First-principles data

ordered InSb0.5P0.5 (I-42d) | r2SCAN+rVV10 and r2SCAN | maximum longitudinal piezoelectric coefficient e_33* 0.09 C/m² | longitudinal piezoelectric d constant maximised over direction 1.2 pC/N | largest shear piezoelectric strain coefficient 2.6 pC/N | absolute value of the hydrostatic piezoelectric modulus d_h 0.0 pC/N | maximum longitudinal piezoelectric voltage coefficient 8.8 mV m/N | (k_t²)_max 0.1 %
Pm-3n Nb3Ge(111) on Pna21 ZnCl2(100) | r2SCAN+rVV10 (remark: this method failed a lab check: work of separation) | work of separation 1.90 J/m2
NaSr2BiO (P4/mmm) | r2SCAN+rVV10 | Na–O nearest-neighbor distance 2.41 Å | Sr–O nearest-neighbor distance 2.54 Å | Sr–Bi nearest-neighbor distance 3.50 Å
W4ReS9Te (Cm) | HSEsol | maximum atom-resolved spin moment 0.735 Bohr magnetons
CsPuAu2Sb2 (P-3m1) | r2SCAN+rVV10 | cell volume per atom 31 Å³/atom
NaW2O5(AsO4) (P212121), H interstitial defect, at the chemical potential limit most favorable to the defect | r2SCAN with HSE06 band edges (remark: further charges may be stable) | formation energy with the Fermi level at midgap -0.71 eV
InGa7Te2Se6 (P3m1) | mTASK | computed band-gap energy 1.1 eV
inverse trirutile Cr2WO6 | DFT-r2SCAN | bulk modulus B 233 GPa
Ba3Fe2O7 (I4/mmm) | r2SCAN+U | cell volume per atom 14 Å³/atom
Ga0.933Ru0.067P (F-43m), random substitutional alloy | DFT-r2SCAN | mean separation between nearest-neighbor gallium and phosphorus atoms 2.36 Å | mean separation between nearest-neighbor ruthenium and phosphorus atoms 2.26 Å
In2GaAlP4 (P-4m2) | DFT-PBEsol | lowest Γ-point phonon frequency excluding acoustic modes (imaginary reported as negative) 61.81 cm^-1 | mean κ_lat (T = 300 K) 35.23 W m-1 K-1 | phonon thermal conductivity κ_ph in the plane normal to c at room temperature 38.92 W m-1 K-1 | lattice thermal conductivity κ_L along c at room temperature 27.86 W m-1 K-1 | isotropic average of the lattice thermal conductivity tensor at room temperature in the absence of isotopic disorder 35.60 W m-1 K-1
CrSi4P4 (P1) | DFT-r2SCAN | shear elastic modulus 75.0 GPa | tensile modulus 180 GPa | Poisson's coefficient ν 0.20 | D_calc 3.11 g cm⁻³ | modulus of hydrostatic compression 99.9 GPa | universal elastic anisotropy index 0.55
CaAu2Si (Cmcm) | DFT-r2SCAN | spin polarization of the current (negative for minority spin) 0.00 % | minimum plasma frequency over all directions 4.86 eV | largest principal value of the plasma frequency tensor 5.50 eV | ρλ product 14.1 10⁻¹⁶ Ω m² | resistivity–mean free path product along the most favorable axis 13.8 10⁻¹⁶ Ω m² | ρ × λ (worst-case axis) 14.8 10⁻¹⁶ Ω m²
Pt2NiGa (P4/mmm) | DFT-r2SCAN | shear elastic modulus 92.2 GPa | tensile modulus 243 GPa | Poisson's coefficient ν 0.32 | D_calc 15.7 g cm⁻³ | modulus of hydrostatic compression 223 GPa | universal elastic anisotropy index 0.35
Bi2Ge2O7 (C2/m) | DFT-HSE06 | computed direct band gap 3.16 eV
Lu2O2Te (Amm2) | DFT-r2SCAN | net magnetic moment μ 0.0 μB/atom